Rb3TbSc2Se6 (C2/m) / r2SCAN+rVV10 / m_h* along a: 0.46 m_0 / hole effective mass along the b axis: 0.47 m_0 / effective hole mass along the ab-plane normal: 3.9 m_0
PTeS3 (P2_1/c) / r2SCAN+rVV10 / effective hole mass along the ab-plane normal: 0.74 m_0 / hole effective mass along the b axis: 6.9 m_0 / m_h* along a: 11 m_0
AsIO5 (Cc) / r²SCAN / hole effective mass at 3° from [10−1]: 0.63 m_0 / hole effective mass at 5° from [101]: 3.7 m_0 / hole effective mass along the b axis: 4.0 m_0
CsAu2AsS4 (I222) / r2SCAN+rVV10 / hole effective mass along the b axis: 0.57 m_0 / c-axis hole effective mass: 0.67 m_0 / m_h* along a: 2.0 m_0